* CaZr(SO4)3 [R3c], N_O, 18b (0.19 0.45 0.32), allowed μi giving the lowest defect E_form: r2SCAN with HSE06 band edges formation energy with Fermi level in mid gap 3.22 eV
* Li2ZnSnSe4 [Pc], Cr on Sn's site, in the growth that favours it most: r2SCAN with HSE06 band edges formation energy with Fermi level in mid gap 1.26 eV
* Cs2Pd(N3)4 (cesium tetraazidopalladate(II)) [P21/c], O_N, defect on 4e at 0.23, 0.52, 0.08, at the chemical potentials of the phases the host would decompose to: r2SCAN with HSE06 band edges formation energy with Fermi level in mid gap 1.22 eV
* monoclinic GaTe [C2/m], Se on Te's site, site 4i at 0.34 0 0.32, in the growth that favours it most: r2SCAN+rVV10 with HSE06 band edges formation energy with Fermi level in mid gap 0.09 eV
* Na2HgO2 [I4/mmm], Dy on Hg's site, in the growth that favours it most: r2SCAN with HSE06 band edges (remark: further charges may be stable) formation energy with Fermi level in mid gap 2.86 eV
* AgBiSCl2 [Cmcm], Pb_Bi, at the allowed chemical potentials that minimize its formation energy: r2SCAN with HSE06 band edges (remark: further charges may be stable) formation energy with Fermi level in mid gap 0.14 eV
* Na5Nd4Si4O16F [I-4], O vacancy, site 8g at 0.05 0.18 0.22, in the growth that favours it most: r2SCAN with HSE06 band edges (remark: further charges may be stable) formation energy with Fermi level in mid gap 0.04 eV
* Ca4GeN4 [P21/c], V_N, at (0.09, 0.75, 0.51), Wyckoff 4e, for the growth condition that minimizes the defect's E_f: r2SCAN with HSE06 band edges (remark: further charges may be stable) formation energy with Fermi level in mid gap 0.16 eV
* W2MoSe6 [P-6m2], Mo_W, at the allowed chemical potentials that minimize its formation energy: r2SCAN+rVV10 with HSE06 band edges formation energy with Fermi level in mid gap -0.04 eV
* Al2Se3 (aluminum selenide) [Cc], Se_Al, 4a site at x = 0, y = 0.07, z = 0, growth conditions giving the lowest defect formation energy: r2SCAN with HSE06 band edges (remark: further charges may be stable) formation energy with Fermi level in mid gap 0.86 eV
* Ba2MgAs2 [Cmc21], V_Ba, 4a site at x = 0, y = 0.04, z = 0, growth conditions giving the lowest defect formation energy: r2SCAN+rVV10 with HSE06 band edges formation energy with Fermi level in mid gap 2.21 eV
* AgAsTeO6 [P-31c], Pm_Ag, μi fixed by the host's decomposition phases: r2SCAN with HSE06 band edges (remark: further charges may be stable) formation energy with Fermi level in mid gap 1.17 eV
* BiPO4 (bismuth phosphate) [P21/m], Mg_Bi, at the allowed chemical potentials that minimize its formation energy: r2SCAN with HSE06 band edges (remark: further charges may be stable) formation energy with Fermi level in mid gap 0.83 eV
* ordered Sr0.5Ca0.5F2 [R-3m], H_i, at the allowed chemical potentials that minimize its formation energy: r2SCAN with HSE06 band edges formation energy with Fermi level in mid gap 1.31 eV
* ordered Hf0.875Zr0.125O2 [P1], Hf_i, at the allowed chemical potentials that minimize its formation energy: r2SCAN with HSE06 band edges formation energy with Fermi level in mid gap 1.77 eV
* MgAl2SiN4 [I-42m], V_Al, at the allowed chemical potentials that minimize its formation energy: r2SCAN with HSE06 band edges formation energy with Fermi level in mid gap 7.25 eV
* KPt2S3 [R-3m], O_S, at the allowed chemical potentials that minimize its formation energy: r2SCAN with HSE06 band edges formation energy with Fermi level in mid gap 1.76 eV
* Mg2ZnS3 [Cc], V_Mg, 4a site at x = 0, y = 0.08, z = 0, growth conditions giving the lowest defect formation energy: r2SCAN with HSE06 band edges (remark: further charges may be stable) formation energy with Fermi level in mid gap 1.81 eV
* AgCd2AlTe4 [I-42m], N_Te, at the allowed chemical potentials that minimize its formation energy: r2SCAN+rVV10 with HSE06 band edges formation energy with Fermi level in mid gap 3.64 eV
* Pb2(BO3)Br [P321], O_i, at the allowed chemical potentials that minimize its formation energy: r2SCAN with HSE06 band edges (remark: further charges may be stable) formation energy with Fermi level in mid gap 0.94 eV
* SbAsTeSe2 [R3m], Sn_As, at the allowed chemical potentials that minimize its formation energy: r2SCAN+rVV10 with HSE06 band edges formation energy with Fermi level in mid gap 0.38 eV
* Cd4TeSe3 [R3m], Se on Cd's site, site 3a at 0 0 0.49, in the growth that favours it most: r2SCAN+rVV10 with HSE06 band edges (remark: further charges may be stable) formation energy with Fermi level in mid gap 2.27 eV
* CsDyS4 [P4/nbm], S vacancy, in the growth that favours it most: r2SCAN+rVV10 with HSE06 band edges formation energy with Fermi level in mid gap 1.23 eV
* Cd2(SO4)(OH)2 [C2/c], C on O's site, site 8f at 0.11 0.42 0.41, in the growth that favours it most: r2SCAN with HSE06 band edges formation energy with Fermi level in mid gap 4.57 eV